First-principles data

crystal & symmetry & theory & result \\
\hline
antiperovskite PbSc$_3$B & - & DFT-r2SCAN & cell volume V 101.9 Å³; number of formula units Z 1 \\
LiBrF$_4$ & I$\bar{4}$, no. 82 & rev-vdW-DF2 & volume of the conventional unit cell (12 atoms) 182.6 Å³; volume per atom 15.22 Å³ \\
Lu$_7$CsSe$_{11}$ & Cmce, no. 64 & rev-vdW-DF2 & cell volume V (152 atoms) 4276 Å³ \\
Lu2YHg3 & P-3m1 & DFT-r2SCAN & volume of the conventional unit cell (6 atoms) 145.7 Å³; volume per atom 24.29 Å³ \\